Lu2O3 (R-3c, no. 167); DFT-HSE06; total moment μ_tot: 0.00 μB per formula unit
MoTeO6 (Pc, no. 7); r²SCAN+U; total moment μ_tot: 0.00 μB per formula unit
NiPd (R-3m, no. 166); DFT-r2SCAN; total moment μ_tot: 1.11 μB per formula unit
CsKBaMnBr6 (P3m1, no. 156); DFT (LDA) (remark: another spin order may be lower); total moment μ_tot: 5.0 μB per formula unit